Simulation summary

When HfZr3O8 [P-4m2] is calculated with PET-MAD-S 1.6+D3(BJ) (machine-learned potential), the cell volume is 133.8 Å³, the number of formula units Z is 1 and the volume per atom is 11.15 Å³.

When IrTeI [P3m1, no. 156] is calculated with r²SCAN+D3(BJ), the cell volume is 83.38 Å³ and the number of formula units Z is 1.

We ran PBE on InLiO [P4/mmm, no. 123] and found that its cell volume (3 atoms) is 41.52 Å³.

We ran r2SCAN on Ba3EuBr4F4 [P4mm] and found that its cell volume (Z = 1) is 294.0 Å³ and its volume per atom is 24.50 Å³.

When TiIrO4 [I41md, no. 109] is calculated with r²SCAN+D3(BJ), the cell volume (24 atoms) is 252.6 Å³ and the volume per atom is 10.52 Å³.

When HfPtNi2Al4 [R3m] is calculated with SevenNet-0 (machine-learned potential), the cell volume (hexagonal axes) is 352.4 Å³ and the number of atoms in the cell is 24.

We ran GFN1-xTB (tight binding) on 10H-SiC [P3m1, no. 156] and found that its cell volume is 225.8 Å³ and its number of atoms in the cell is 20.

We ran revPBE+D3 on rock-salt NaCl and found that its cell volume is 174.2 Å³ and its number of formula units Z is 4.

When In6AlAs7 [I-4m2, no. 119] is calculated with LDA, the cell volume is 747.5 Å³ and the number of formula units Z is 2.

When Hf5Nb3Te4 [P4mm] is calculated with r²SCAN+D4, the cell volume is 285.4 Å³ and the number of atoms in the cell is 12.

When TaFeRu2 [Fm-3m, no. 225] is calculated with r2SCAN, the cell volume is 232.5 Å³, the number of atoms in the cell is 16 and the volume per atom is 14.53 Å³.

We ran PET-OMat-S (machine-learned potential) on Y2Hf3ZrRh6 [I4mm, no. 107] and found that its cell volume is 446.2 Å³, its number of formula units Z is 2 and its volume per atom is 18.59 Å³.

When PdCo3Ge2Si2 [Pm, no. 6] is calculated with PBEsol, the cell volume is 102.6 Å³, the number of atoms in the cell is 8 and the volume per atom is 12.82 Å³.

We ran EAM (force field) on MoPd7Pt [Imm2] and found that its cell volume (Z = 2) is 269.6 Å³ and its volume per atom is 14.98 Å³.

When ZrNi2Al5 [I4/mmm] is calculated with PBEsol, the cell volume (Z = 2) is 229.9 Å³ and the volume per atom is 14.37 Å³.

When AgHfPO5 [C2/c] is calculated with TM, the cell volume (Z = 4) is 412.3 Å³.

When CaZnBi2 [P4/nmm, no. 129] is calculated with r2SCAN, the cell volume (Z = 2) is 222.0 Å³.

When Bi2CuMnO6 [P1] is calculated with r2SCAN, the cell volume (Z = 1) is 120.4 Å³ and the volume per atom is 12.04 Å³.

When MnRhSi [Ima2, no. 46] is calculated with r2SCAN, the cell volume is 494.6 Å³ and the number of atoms in the cell is 36.

We ran r2SCAN on TaW2Tc [F-43m, no. 216] and found that its cell volume is 254.7 Å³ and its number of atoms in the cell is 16.

When SnGe5N8 [R-3m, no. 166] is calculated with PET-OMat-S (machine-learned potential), the cell volume (hexagonal axes) is 454.2 Å³ and the number of formula units Z is 3.

When Sr2ZrSnO6 [P4/mmm] is calculated with MACE-MPA-0 (machine-learned potential), the cell volume is 143.2 Å³ and the number of formula units Z is 1.

When zinc-blende GaAs is calculated with PBEsol, the cell volume is 181.6 Å³ and the number of atoms in the cell is 8.

When VCr2CAs [Cmcm, no. 63] is calculated with r2SCAN, the cell volume (20 atoms) is 243.0 Å³.